Simulation summary

Q: What does MACE-MPA-0 (machine-learned potential) give for K3La2TbS6 (space group C2/m)?
A: The vt (polycrystal) is 2.492 km/s and the elastic-constant Debye temperature TD is 269.3 K.

Q: What does DFT-PBEsol give for HgPbSnO2Cl2 (space group #8)?
A: The vt (polycrystal) is 1.411 km/s and the elastic-constant Debye temperature TD is 169.5 K.